Calculated properties

DFT (r2SCAN) predicts that NaHg2IO6 (R-3) has a closest I–O contact distance of 1.89 Å, a closest Hg–O contact distance of 2.22 Å and a closest Na–O contact distance of 2.33 Å.